Mn2Fe(PO4)3 (space group #6) / r2SCAN+U / unit-cell volume: 823.7 Å³ / number of formula units Z: 4
Li2CdSnTeSe3 (space group #8) / DFT-r2SCAN / unit-cell volume (16 atoms): 443.2 Å³ / volume per atom: 27.70 Å³
Ni12Zn4N3 (space group #229) / DFT-r2SCAN / unit-cell volume: 396.7 Å³ / number of atoms in the cell: 38 / volume per atom: 10.44 Å³
GaB3N2As2 (space group #38) / DFT-PBEsol / unit-cell volume: 179.9 Å³ / number of formula units Z: 2
TaPtSi (space group #186) / DFT-PBEsol / unit-cell volume (Z = 2): 90.88 Å³
CoTaO4 (space group #35) / r2SCAN+U / unit-cell volume (Z = 6): 369.4 Å³
Fr3NpF6 (space group #12) / r2SCAN+U / unit-cell volume (Z = 2): 533.4 Å³
TiCrIrZn (space group F-43m) / DFT-PBEsol / unit-cell volume: 220.5 Å³ / number of formula units Z: 4